DFT results

Crystal	Symmetry	Case	Method	Result
AlBe$_3$CuO$_5$	R3m, rhombohedral	temperature: 300	r²SCAN	c-axis phonon thermal conductivity κ$_{ph}$ at T = 300 K (Boltzmann transport equation, r²SCAN meta-GGA) 36.48 W m⁻¹ K⁻¹
AlVPt$_2$	P4/mmm, tetragonal	-	r2SCAN+SOC	V orbital magnetic moment (spin quantization axis along c) -0.014 μ_B; orbital magnetic moment of vanadium with spins along the a axis 0.034 μ_B
Pnma CaZrO3(010) on Pm-3m SrTiO3(100)	-	-	r2SCAN+rVV10	work of separation per unit area 3.10 J/m2; d$_{min}$ (film–substrate) 1.92 Å; interface dipole -2.11 eV
BaAg$_3$Na$_4$F$_{12}$	Im$\bar{3}$, cubic	-	r²SCAN	net magnetic moment μ 0.1 Bohr magnetons per atom
Ga$_2$Ba$_3$O$_6$	I4/mmm, tetragonal	-	HSE	calculated electronic band gap 2.4 eV
AlNi$_2$O$_4$	Imma, orthorhombic	-	r2SCAN+U	d ln M/d ln V 0.88; K 165 GPa
Sr$_3$C$_3$Te	P$\bar{6}$m2, hexagonal	-	r²SCAN	square of the largest thickness-shear coupling factor k 28.2 %; maximum clamped-film piezoelectric constant e$_{31}$,f 1.34 C/m2; largest energy harvesting figure of merit e$_{31}$,f²/ε 14.6 GPa
ZnRuFeNb	I$\bar{4}$m2, tetragonal	-	r²SCAN	reflectivity for light of wavelength 450 nm 55 %; reflectivity for light of wavelength 550 nm 52 %; reflectivity for light of wavelength 633 nm 55 %; reflectivity for light of wavelength 650 nm 55 %